Simulation summary

Q: What does PBEsol give for tetragonal LuBi2O4Br (space group P4/mmm)?
A: The unit cell volume (8 atoms) is 133.7 Å³.

Q: What does PBEsol give for monoclinic PtSi (space group C2/m)?
A: The unit cell volume (8 atoms) is 127.7 Å³.